| Formula | Space group | Case | Theory | Remark | Result |
|---|---|---|---|---|---|
| Na₂ZnS₂ | #72 | hole-type charge carriers | r²SCAN + spin-orbit coupling | - | thermopower at 300 K for a doping level of 1e+18 cm⁻³ 625 μV K⁻¹; thermopower at 300 K for a doping level of 1e+19 cm⁻³ 428 μV K⁻¹; thermopower at 300 K for a doping level of 1e+20 cm⁻³ 242 μV K⁻¹; thermopower at 300 K for a doping level of 1e+21 cm⁻³ 95 μV K⁻¹ |
| LiEuTiO₄ | #57 | - | r²SCAN | - | rigidity modulus 52.2 GPa; Young's modulus 136 GPa; Poisson coefficient 0.30; mass per unit volume 5.50 g/cm^3; bulk modulus (K) 107 GPa |
| Mg2In12Sn10PTe23 | Imm2 | - | r²SCAN | - | total magnetic moment per atom 0.00 μB per atom |
| Ga3AlO6 | P-1 | - | r²SCAN | - | u_rms(Ga) along a at 298 K 0.059 Å; square root of the b-axis mean-square displacement of Ga at 298 K 0.064 Å; rms displacement of Ga along c at 298 K 0.061 Å; u_rms(Al) along a at 298 K 0.060 Å; square root of the b-axis mean-square displacement of Al at 298 K 0.062 Å; rms displacement of Al along c at 298 K 0.064 Å |
| Sr₂ZnCoO₂Se₂ | #156 | - | r²SCAN | - | bulk modulus K 63 GPa |
| KPb | #142 | - | r²SCAN + spin-orbit coupling | - | valence-band spin splitting Δv 0.00 meV; valence-band spin-splitting coefficient α 0.00 eV Å; conduction band spin-splitting energy 0.00 meV; spin-splitting parameter α of the conduction band 0.00 eV Å |
| Zr4Si4As2SeS | P4/nmm | - | r²SCAN | - | formation enthalpy -1.06 eV per atom |
| Zr₂IrAl₃ | #166 | - | r²SCAN | - | dNN(Ir–Al) 2.61 Å; dNN(Zr–Al) 3.01 Å |
| C₂₀H₁₄N₂O₈ | #2 | at 4 GPa | rVV10 | without LO-TO splitting | maximum zone-center phonon frequency (no LO-TO splitting) 3175 1/cm |
| Zr3Ni4Bi4 | I-42m | - | r²SCAN | - | formation enthalpy -0.44 eV per atom |
| tetragonal scheelite bismuth orthovanadate | #88 | free carriers (electrons) | HSE06 + spin-orbit coupling | - | peak τ-scaled power factor σS²/τ at 300 K 21 ×10¹⁰ W/(m K² s); peak τ-scaled power factor σS²/τ at 600 K 35 ×10¹⁰ W/(m K² s); peak τ-scaled power factor σS²/τ at 900 K 41 ×10¹⁰ W/(m K² s) |
| NdRuGe | #129 | 99Ru Mössbauer spectrum | r²SCAN | - | Ru isomer shift relative to Ru metal -0.40 mm/s; Ru Mössbauer quadrupole coupling constant e²qQ 0.26 mm/s; electric field gradient Vzz at Ru 3.35 ×10²¹ V/m²; EFG asymmetry parameter η at the Ru site 0.00 |
| MgSnN2 | R-3m | - | r²SCAN+rVV10 | - | highest principal lattice thermal conductivity (LTC) at 300 K from an r2SCAN phonon BTE calculation 20.84 W/(m K); increase in lattice thermal conductivity on isotopic purification at 300 K (dispersion-corrected r2SCAN) 4.5 % |
| KAsTe₃ | #71 | - | r²SCAN | - | average DOS within approximately ±0.2 eV of the Fermi level 0.447 states/eV per atom |
| CoPtCu | #44 | - | HSE06 | - | softest optical mode frequency at q = 0 (negative if unstable) 114.8 1/cm |
| Tb₅Tl₃ | #140 | - | r²SCAN | - | stiffness coefficient c11 123 GPa; stiffness coefficient c12 35.8 GPa; stiffness coefficient c13 36.6 GPa; stiffness coefficient c33 62.1 GPa; stiffness coefficient c44 0.4 GPa; stiffness coefficient c66 43.2 GPa |
| AuTaWO₆ | #20 | - | r²SCAN+U | - | total magnetic moment per atom 0.00 μB per atom |
| Cu₆TaNbSe₈ | #216 | - | r²SCAN | - | electric field gradient Vzz at Cu -1.47 ×10²¹ V/m²; EFG asymmetry parameter η at the Cu site 0.33; magnitude of the Cu quadrupole coupling constant 7.83 MHz; highest NQR transition frequency for Cu 3.99 MHz; electric field gradient Vzz at Ta 0.00 ×10²¹ V/m²; electric field gradient Vzz at Nb 0.00 ×10²¹ V/m² |
| CsRbSiSe₃ | #12 | - | r²SCAN+rVV10 shifted to the HSE06 gap | - | long-wavelength refractive index 2.02; electronic contribution to the dielectric constant 4.09; real part of the complex refractive index at 589 nm 2.10; long-wavelength refractive-index anisotropy 0.120; optical birefringence at 589 nm 0.145; Abbe number 17 |
| Y2CoRhO6 | P21/c | - | r²SCAN+U | - | electron DOS effective mass 4.6 m₀; conduction band effective density of states Nc at 300 K 2.5e+20 cm⁻³; energy separation to the next conduction band 0.00 eV; effective mass of holes 3.7 m₀; density-of-states mass md* for holes 8.5 m₀; valence band effective density of states Nv at 300 K 6.2e+20 cm⁻³ |
| RbPbRhCl6 | P312 | - | r²SCAN+rVV10 shifted to the HSE06 gap | - | refractive index perpendicular to the c axis at 589 nm 1.94; nc(589 nm) 1.87 |
| fergusonite samarium orthoniobate | - | - | r²SCAN shifted to the HSE06 gap | - | refractive index along the b axis at 589 nm 2.08; refractive index at 589 nm nearly normal to the bc plane 2.12; refractive index n for 589 nm light polarised at 7° to the c axis 2.19 |
| Sn₄Hg₂S₃Te₃ | #6 | - | r²SCAN+rVV10 | - | directionally averaged hole effective mass (harmonic mean) 0.370 m₀ |
| MgTiCu₄Al₂ | #123 | - | r²SCAN | - | unscreened Drude plasma frequency ħω_p 4.64 eV; lowest principal unscreened plasma frequency 4.24 eV; lowest plasmon excitation energy 15.25 eV; opaque-surface solar absorptance α_sol 44 %; light transmittance τv of a 10 nm layer 26 %; hyperbolic spectral bandwidth Δ(ħω) 0.00 eV |